Calculated properties

- YPt2Cu in P4/mmm: r2SCAN real part of the dielectric function at 633 nm -1.7, imaginary permittivity ε″ at 633 nm 31
- Cu₂AgAsTe₄ in I-42m, No. 121: r2SCAN+rVV10 real part of the dielectric function at 633 nm 11, imaginary permittivity ε″ at 633 nm 14
- Pt₉TiY₂ in P4/mmm, No. 123: r2SCAN real part of the dielectric function at 633 nm 14, imaginary permittivity ε″ at 633 nm 34
- SnIn₈Mg₂ in C2/m, No. 12: r2SCAN real part of the dielectric function at 633 nm -33, imaginary permittivity ε″ at 633 nm 19
- CuPd₁₂Y₄ in Im-3m, No. 229: r2SCAN real part of the dielectric function at 633 nm 10, imaginary permittivity ε″ at 633 nm 24
- Zr2RhPt in Amm2: r2SCAN real part of the dielectric function at 633 nm 1.4, imaginary permittivity ε″ at 633 nm 21
- Ir₄Mg₈B in Fd-3m, No. 227: r2SCAN real part of the dielectric function at 633 nm -1.8, imaginary permittivity ε″ at 633 nm 25
- Cu₂Rb₃F₆ in I4/mmm, No. 139: r2SCAN+U real part of the dielectric function at 633 nm 1.9, imaginary permittivity ε″ at 633 nm 0.12
- Au3InSb in Cmcm: r2SCAN real part of the dielectric function at 633 nm -7.4, imaginary permittivity ε″ at 633 nm 20
- Sn₃Ir₄Sr₂Sb in P-4m2, No. 115: r2SCAN real part of the dielectric function at 633 nm -7.1, imaginary permittivity ε″ at 633 nm 13
- Al₂Mg₁₅La₂ in R-3m, No. 166: r2SCAN real part of the dielectric function at 633 nm -22, imaginary permittivity ε″ at 633 nm 24
- AuPdMg₆ in I4/mmm, No. 139: r2SCAN real part of the dielectric function at 633 nm -22, imaginary permittivity ε″ at 633 nm 16
- Zn₁₃Ba in Fm-3c, No. 226: r2SCAN real part of the dielectric function at 633 nm -8.4, imaginary permittivity ε″ at 633 nm 39
- GaMnTaC in P6₃mc, No. 186: r2SCAN real part of the dielectric function at 633 nm 6.1, imaginary permittivity ε″ at 633 nm 21
- Ir₂PrGe₂ in P4/nmm, No. 129: r2SCAN real part of the dielectric function at 633 nm 0.74, imaginary permittivity ε″ at 633 nm 18
- AlIrCoNb in F-43m, No. 216: r2SCAN real part of the dielectric function at 633 nm 20, imaginary permittivity ε″ at 633 nm 27